crystal	symmetry	system	theory	remark	result
CsPaTe3	No. 221	-	HSEsol	-	calculated band gap 0.7 eV
Sr3BiO6	No. 14	-	r²SCAN	-	field gradient Vzz (Bi) -13.3 ×10²¹ V/m²; field gradient's asymmetry (Bi) 0.65; quadrupole coupling size (Bi) 136 MHz; highest NQR line (Bi) 21.9 MHz
HfZrAu4	No. 123	-	r²SCAN	-	net magnetic moment 0.0 μB/atom
Rh8Ir	No. 139	-	r²SCAN	-	wavelength (dip in reflectance) 400 nm; reflectance (dip in reflectance) 74 %
Sc6MgSn	No. 123	-	r²SCAN	-	interband ε2 (3 eV) 9.8; interband ε2 (5 eV) 7.8
HfNb3Pt4Si4	No. 6	-	PET-OMat-S (machine-learned potential)	-	shear modulus (Hill average) 88.90 GPa; Young's modulus (Hill average) 233.5 GPa; Poisson's ratio (Hill average) 0.313; longitudinal speed of sound in a polycrystal 5.225 km/s; transverse speed of sound in a polycrystal 2.724 km/s; elastic Debye temperature 363.2 K
cubic PbTiO3	Pm-3m	(211) surface, ending in half a plane of O over PbTiO, from the bulk band edges	r²SCAN	-	surface electron affinity 4.3 eV
MgSn2VO6	P-1	-	r2SCAN+U	-	net magnetic moment 0.0 μB/atom
Tl5Pb3Br12	No. 189	-	r2SCAN+rVV10	-	elastic constant (C11) 25.9 GPa; elastic constant (C12) 10.9 GPa; elastic constant (C13) 13.1 GPa; elastic constant (C33) 21.2 GPa; elastic constant (C44) 4.0 GPa
Ca3InAs2N	No. 71	-	r2SCAN+SOC	The undoped crystal's own electrons and holes change the coefficient by 10 μV/K or more up to 10¹⁹ per cm³ at 300 K, up to 10²⁰ at 600 K and up to 10²⁰ at 900 K, and the second set's often at heavier doping and lower temperature too. Those values, of which some even have their sign reversed, hang on the gap, and on giving electrons and holes the same relaxation time. r2SCAN usually makes a gap too narrow. HSE06 gives these bands a gap of 0.02 eV	undoped Seebeck coefficient (300 K) -80 μV/K; undoped Seebeck coefficient (600 K) -95 μV/K; undoped Seebeck coefficient (900 K) -97 μV/K
Li2YScC2	No. 115	temperature: 300	HSE	-	lattice thermal conductivity along c at 300 K by the Boltzmann equation in HSE06 19.93 W/(m K); rise in the lattice thermal conductivity in HSE06 at 300 K with one isotope of each element 1.9 %
antimonene/MoSi2N4 heterobilayer	-	-	r2SCAN+rVV10 with HSE06 band edges	this method failed a lab check: barrier for holes	hole barrier from the lower sheet into the upper -1.15 eV
Hf3TiC2Se2	No. 156	-	r²SCAN	-	shear modulus 120 GPa; Young's modulus 291 GPa; Poisson ratio 0.21; density 10.4 g/cm³; hydrostatic bulk modulus 167 GPa; universal anisotropy index 0.05
antiperovskite Co3GaN	-	-	r2SCAN+SOC	-	spin magnetisation 0.73 T
SrZnBiF	No. 129	+0.5% biaxial strain parallel to (001)	HSE	-	calculated smallest direct gap 0.437 eV; energy relative to the unstrained cell 0.307 meV/atom; mean in-plane stress, positive in tension 0.437 GPa
ScOCl	No. 59	holes	r2SCAN+SOC	-	Seebeck coefficient at 600 K (doping 1e+18 per cm³) 808 μV/K; Seebeck coefficient at 600 K (doping 1e+19 per cm³) 610 μV/K; Seebeck coefficient at 600 K (doping 1e+20 per cm³) 412 μV/K; Seebeck coefficient at 600 K (doping 1e+21 per cm³) 224 μV/K